First-principles data

According to r2SCAN with HSE06 band edges, N on Si's site in SrSi7N10 (Pc) (site 2a at 0.65 0.38 0.28) (remark: further charges may be stable) has a zero-phonon line (ZPL) for electron capture at q = 0 of 2.69 eV, a relaxation energy E_rel (electron capture, initial charge 0) of 0.90 eV, an average phonon energy ⟨ħω⟩ for electron trapping at a defect of charge 0 of 81 meV, a Huang–Rhys factor (lower bound) for electron capture in the 0 charge state of 11.1, a classical electron capture barrier for charge state 0 of 0.88 eV and a photoluminescence peak energy for radiative recombination of a conduction-band electron with the defect in charge state 0 of 1.79 eV. At the r2SCAN+rVV10 with HSE06 band edges level, the hydrogen interstitial in BaTe₂F₁₀ (C2/c, No. 15) shows a zero-phonon line for hole capture in charge state -1 of 3.73 eV, a Franck–Condon relaxation energy on hole trapping by the -1 charge state of 2.48 eV, a vertical emission energy for radiative hole capture by the -1 state of 1.25 eV and a free-to-bound emission linewidth at 300 K (hole capture in charge state -1) of 0.87 eV. At the hybrid DFT (HSE06) level, ruthenium substituting for carbon in Si₂(CN₂)N₂ (Aea2, No. 41) shows a zero-phonon line (ZPL) for electron capture at q = 0 of 3.25 eV. According to r2SCAN with HSE06 band edges, nitrogen substituting for oxygen in BiSnSbO₆ (P312, No. 149) has a zero-phonon line (ZPL) for electron capture at q = 0 of 2.25 eV, a relaxation energy E_rel (electron capture, initial charge 0) of 1.06 eV, an average phonon energy ⟨ħω⟩ for electron trapping at a defect of charge 0 of 45 meV, a Huang–Rhys factor (lower bound) for electron capture in the 0 charge state of 23.7, a classical electron capture barrier for charge state 0 of 0.33 eV and a photoluminescence peak energy for radiative recombination of a conduction-band electron with the defect in charge state 0 of 1.19 eV. At the r2SCAN with HSE06 band edges level, hafnium substituting for scandium in SrSc₂F₈ (C2/m, No. 12) (remark: further charges may be stable) shows a zero-phonon line for hole capture in charge state 0 of 6.48 eV, a Franck–Condon relaxation energy on hole trapping by the 0 charge state of 1.44 eV, an average phonon energy for hole capture in charge state 0 of 55 meV, a lower bound on the HR factor for hole capture at charge 0 of 26.2, a classical activation energy for non-radiative capture of a hole by the defect with charge 0 of 4.42 eV and a vertical emission energy for radiative hole capture by the 0 state of 5.05 eV. At the r2SCAN with HSE06 band edges level, lithium substituting for zinc in Ag₂Zn₃F₈ (C2/m, No. 12) (2a position with (x, y, z) = (0, 0, 0)) (remark: further charges may be stable; Its formation energy is below zero at every Fermi level, so either the crystal takes up this defect in bulk, or a competing phase that would limit it isn't listed) shows a zero-phonon line (ZPL) for electron capture at q = 0 of 1.50 eV, a relaxation energy E_rel (electron capture, initial charge 0) of 1.26 eV, an average phonon energy ⟨ħω⟩ for electron trapping at a defect of charge 0 of 44 meV, a Huang–Rhys factor (lower bound) for electron capture in the 0 charge state of 28.4 and a classical electron capture barrier for charge state 0 of 0.01 eV. At the r2SCAN+rVV10 with HSE06 band edges level, a selenium-on-antimony antisite defect in Sb₄Se₃S₃ (Pmc2₁, No. 26) (2b site (0.5, 0.21, 0.62)) shows a zero-phonon line (ZPL) for electron capture at q = 0 of 0.84 eV, a relaxation energy E_rel (electron capture, initial charge 0) of 0.60 eV, an average phonon energy ⟨ħω⟩ for electron trapping at a defect of charge 0 of 12 meV, a Huang–Rhys factor (lower bound) for electron capture in the 0 charge state of 50.4 and a classical electron capture barrier for charge state 0 of 0.02 eV. According to r2SCAN with HSE06 band edges, a native oxygen interstitial in trirutile ZnTa₂O₆ has a zero-phonon line for hole capture in charge state -2 of 2.38 eV and a classical activation energy for non-radiative capture of a hole by the defect with charge -2 of 0.09 eV. According to r2SCAN with HSE06 band edges, Cu vacancy in CuMg2GaS4 (I-42m) (remark: further charges may be stable) has a zero-phonon line (ZPL) for electron capture at q = 0 of 2.41 eV, a relaxation energy E_rel (electron capture, initial charge 0) of 0.23 eV, an average phonon energy ⟨ħω⟩ for electron trapping at a defect of charge 0 of 35 meV, a Huang–Rhys factor (lower bound) for electron capture in the 0 charge state of 6.6, a classical electron capture barrier for charge state 0 of 5.15 eV and a photoluminescence peak energy for radiative recombination of a conduction-band electron with the defect in charge state 0 of 2.18 eV. According to r2SCAN with HSE06 band edges, antimony substituting for tin in TiSn₃O₈ (Immm, No. 71) (2b site (0, 0.5, 0.5)) has a zero-phonon line for hole capture in charge state 0 of 3.02 eV, a Franck–Condon relaxation energy on hole trapping by the 0 charge state of 0.66 eV, an average phonon energy for hole capture in charge state 0 of 77 meV, a lower bound on the HR factor for hole capture at charge 0 of 8.5, a classical activation energy for non-radiative capture of a hole by the defect with charge 0 of 2.11 eV and a vertical emission energy for radiative hole capture by the 0 state of 2.36 eV. According to r2SCAN+rVV10 with HSE06 band edges, In on Cd's site in defect chalcopyrite CdAl2Te4 (I-4) has a zero-phonon line for hole capture in charge state 0 of 1.85 eV, a Franck–Condon relaxation energy on hole trapping by the 0 charge state of 0.36 eV, an average phonon energy for hole capture in charge state 0 of 20 meV, a lower bound on the HR factor for hole capture at charge 0 of 17.8, a classical activation energy for non-radiative capture of a hole by the defect with charge 0 of 1.57 eV and a vertical emission energy for radiative hole capture by the 0 state of 1.50 eV. According to r2SCAN with HSE06 band edges, lithium substituting for zinc in ZnMo₂O₇ (P2₁, No. 4) has a zero-phonon line (ZPL) for electron capture at q = 0 of 3.59 eV, a relaxation energy E_rel (electron capture, initial charge 0) of 1.64 eV, an average phonon energy ⟨ħω⟩ for electron trapping at a defect of charge 0 of 67 meV, a Huang–Rhys factor (lower bound) for electron capture in the 0 charge state of 24.4, a classical electron capture barrier for charge state 0 of 0.58 eV and a photoluminescence peak energy for radiative recombination of a conduction-band electron with the defect in charge state 0 of 1.95 eV. At the DD-RSH-CAM level, tungsten substituting for tantalum in ferroelectric LiTaO₃ (R3c, No. 161) shows a zero-phonon line for hole capture in charge state 0 of 4.57 eV, a Franck–Condon relaxation energy on hole trapping by the 0 charge state of 1.25 eV, an average phonon energy for hole capture in charge state 0 of 93 meV, a lower bound on the HR factor for hole capture at charge 0 of 13.5, a classical activation energy for non-radiative capture of a hole by the defect with charge 0 of 2.19 eV and a vertical emission energy for radiative hole capture by the 0 state of 3.32 eV. According to r2SCAN with HSE06 band edges, lithium substituting for calcium in CaMgSe₂ (R3̄m, No. 166) (remark: further charges may be stable) has a zero-phonon line (ZPL) for electron capture at q = 0 of 3.17 eV. According to r2SCAN with HSE06 band edges, interstitial H in pyrite-type PtP2 (Pa-3) has a zero-phonon line (ZPL) for electron capture at q = 0 of 0.97 eV, a relaxation energy E_rel (electron capture, initial charge 0) of 0.18 eV, an average phonon energy ⟨ħω⟩ for electron trapping at a defect of charge 0 of 157 meV, a Huang–Rhys factor (lower bound) for electron capture in the 0 charge state of 1.2, a classical electron capture barrier for charge state 0 of 0.84 eV and a photoluminescence peak energy for radiative recombination of a conduction-band electron with the defect in charge state 0 of 0.79 eV. According to r2SCAN with HSE06 band edges, molybdenum substituting for vanadium in Ag₂VO₂(AsO₄) (P1̄, No. 2) (remark: further charges may be stable) has a zero-phonon line for hole capture in charge state 0 of 1.97 eV, a Franck–Condon relaxation energy on hole trapping by the 0 charge state of 0.64 eV, an average phonon energy for hole capture in charge state 0 of 70 meV, a vertical emission energy for radiative hole capture by the 0 state of 1.33 eV and a free-to-bound emission linewidth at 300 K (hole capture in charge state 0) of 0.53 eV. At the r2SCAN+rVV10 with HSE06 band edges level, an oxygen-on-bismuth antisite defect in anti-Ruddlesden–Popper Ca₄Bi₂O shows a zero-phonon line for hole capture in charge state 0 of 1.06 eV and a Franck–Condon relaxation energy on hole trapping by the 0 charge state of 0.87 eV. According to r2SCAN with HSE06 band edges, a native antimony interstitial in alpha-AgSbS₂ (C2/c, No. 15) (remark: further charges may be stable) has a zero-phonon line for hole capture in charge state 0 of 1.16 eV, a Franck–Condon relaxation energy on hole trapping by the 0 charge state of 0.44 eV, an average phonon energy for hole capture in charge state 0 of 11 meV, a lower bound on the HR factor for hole capture at charge 0 of 39.5, a classical activation energy for non-radiative capture of a hole by the defect with charge 0 of 0.30 eV and a vertical emission energy for radiative hole capture by the 0 state of 0.73 eV. At the r2SCAN with HSE06 band edges level, a beryllium-site vacancy in Na₂BeSiO₄ (P2₁/c, No. 14) shows a zero-phonon line (ZPL) for electron capture at q = -1 of 3.16 eV, a relaxation energy E_rel (electron capture, initial charge -1) of 1.45 eV, an average phonon energy ⟨ħω⟩ for electron trapping at a defect of charge -1 of 75 meV, a Huang–Rhys factor (lower bound) for electron capture in the -1 charge state of 19.2, a classical electron capture barrier for charge state -1 of 0.51 eV and a photoluminescence peak energy for radiative recombination of a conduction-band electron with the defect in charge state -1 of 1.71 eV. According to r2SCAN with HSE06 band edges, a bismuth-site vacancy in Bi₁₄O₁₆(SeO₄)₅ (C2, No. 5) (on the 4c site with fractional coordinates (0.24, 0, 0.82)) has a zero-phonon line (ZPL) for electron capture at q = +1 of 2.11 eV, a relaxation energy E_rel (electron capture, initial charge +1) of 1.32 eV, an average phonon energy ⟨ħω⟩ for electron trapping at a defect of charge +1 of 79 meV and a classical electron capture barrier for charge state +1 of 0.12 eV. According to hybrid DFT (HSE06), Ni on Mg's site in clinoenstatite (MgSiO3) (P21/c) (site 4e at 0.25 0.65 0.47) has a zero-phonon line (ZPL) for electron capture at q = +1 of 6.09 eV, a relaxation energy E_rel (electron capture, initial charge +1) of 1.31 eV, an average phonon energy ⟨ħω⟩ for electron trapping at a defect of charge +1 of 91 meV, a Huang–Rhys factor (lower bound) for electron capture in the +1 charge state of 14.5, a classical electron capture barrier for charge state +1 of 4.37 eV and a photoluminescence peak energy for radiative recombination of a conduction-band electron with the defect in charge state +1 of 4.78 eV. According to r2SCAN with HSE06 band edges, a native oxygen interstitial in Cd₂B₂O₅ (P1̄, No. 2) has a zero-phonon line (ZPL) for electron capture at q = -1 of 2.40 eV, a relaxation energy E_rel (electron capture, initial charge -1) of 1.11 eV, an average phonon energy ⟨ħω⟩ for electron trapping at a defect of charge -1 of 79 meV, a Huang–Rhys factor (lower bound) for electron capture in the -1 charge state of 14.1, a classical electron capture barrier for charge state -1 of 0.38 eV and a photoluminescence peak energy for radiative recombination of a conduction-band electron with the defect in charge state -1 of 1.29 eV. According to r2SCAN with HSE06 band edges, nitrogen substituting for oxygen in Nb₂P₄O₁₅ (P2₁, No. 4) (2a position with (x, y, z) = (0.48, 0.77, 0.72)) has a zero-phonon line (ZPL) for electron capture at q = 0 of 2.93 eV, a relaxation energy E_rel (electron capture, initial charge 0) of 1.32 eV, an average phonon energy ⟨ħω⟩ for electron trapping at a defect of charge 0 of 92 meV, a classical electron capture barrier for charge state 0 of 0.49 eV, a photoluminescence peak energy for radiative recombination of a conduction-band electron with the defect in charge state 0 of 1.61 eV and a PL FWHM (300 K, electron capture, initial charge 0) of 0.84 eV. At the r2SCAN with HSE06 band edges level, O vacancy in Ba3Y2O6 (I4/mmm) (site 8g at 0 0.5 0.08) (remark: further charges may be stable) shows a zero-phonon line for hole capture in charge state +1 of 2.88 eV, a Franck–Condon relaxation energy on hole trapping by the +1 charge state of 0.94 eV, an average phonon energy for hole capture in charge state +1 of 41 meV, a lower bound on the HR factor for hole capture at charge +1 of 22.7, a classical activation energy for non-radiative capture of a hole by the defect with charge +1 of 1.01 eV and a vertical emission energy for radiative hole capture by the +1 state of 1.94 eV.